Simulation summary

Compound  Space group  Case  Theory  Remark  Result  measured
Cu2PSe3  Imm2  -  r²SCAN  -  volume 21 Å³/atom  -
triclinic In2 Se1 Te3 Zn1  P1, No. 1  H interstitial, in the growth environment that most promotes this defect  r2SCAN+rVV10 with HSE06 band edges  -  formation energy with Fermi level at valence band top (charge +1) 0.73 eV; formation energy with Fermi level at valence band top (charge -1) 3.01 eV  -
tetragonal Bi2 O2 Te1  I4/mmm, No. 139  (110) biaxial strain, ε = +0.8%  PBEsol  -  theoretical band gap 0.0 eV  -
orthorhombic Ca1 Lu2 O4  Pnma, No. 62  La on the Ca site, in the growth environment that most promotes this defect  r2SCAN with HSE06 band edges  further charges may be stable  formation energy with Fermi level in mid gap -1.57 eV  -
tetragonal Ir2 Mg2 Ru1 Sc5  P4/mbm, No. 127  -  r²SCAN  -  wavelength (dip in reflectance) 420 nm; reflectance (dip in reflectance) 47 %  -
orthorhombic Ca3 Sr1 Te4  Cmmm, No. 65  -  r2SCAN+rVV10  -  elastic constant (C11) 73.4 GPa; elastic constant (C12) 13.3 GPa; elastic constant (C13) 34.4 GPa; elastic constant (C22) 94.4 GPa; elastic constant (C23) 13.4 GPa; elastic constant (C33) 73.0 GPa  -
vacancy-ordered double perovskite Rb2SnBr6  -  -  HSE06  -  theoretical band gap 2.4 eV  -
Co4AgGa5  P4/mmm  -  r²SCAN  -  elastic constant (C11) 224 GPa; elastic constant (C12) 118 GPa; elastic constant (C13) 112 GPa; elastic constant (C33) 197 GPa; elastic constant (C44) 53.9 GPa; elastic constant (C66) 94.0 GPa  -
MnRh5S  P4/mmm  -  r²SCAN  -  site moments (Mn) 3.84 μB; site moments (S) -0.04 μB  -
Co3Ir2  R-3m  -  r²SCAN  -  states at the Fermi level 1.00 per eV per atom  -
monoclinic Ce1 Li2 Se3  C2/m, No. 12  -  r²SCAN  -  electrons per atom (filled shells, Ce 5d) 2.2; electrons per atom (filled shells, Ce 4f) 1.0; band centre from the valence band top (filled shells, Ce 4f) -0.56 eV; electrons per atom (filled shells, Se 4p) 4.7; band centre from the valence band top (filled shells, Se 4p) -1.35 eV  -
orthorhombic B2 O4 Sr1  Pbcn, No. 60  absolute temperature 300 K  r²SCAN  -  frequency below which heat is carried in 100 nm grains (90%) 788 cm-1  -
hexagonal Ge1 Ti2  P-62m, No. 189  -  r²SCAN  -  phonon energy below which half of the resistivity at 77 K lies 17 meV  -
strontiofluorite (SrF2)  -  -  revPBE  -  bulk modulus 57 GPa  bulk modulus 74 GPa
Co2Pt2Cu  Imm2  (010) surface, 3.6 Å film  HSE06  -  net magnetic moment 1.0 μB/atom  -
tetragonal Al6 Cu2 Pt1 Rh3  I4mm, No. 107  -  r2SCAN+SOC  -  density of states within about 0.4 eV of the Fermi level 0.310 states/eV per atom  -